According to r2SCAN, La6VN (P2/c) has a unit cell volume (16 atoms) of 497.9 Å³.

According to r2SCAN+rVV10, GeSi4 (R3m) has a unit cell volume (hexagonal axes, 30 atoms) of 614.8 Å³.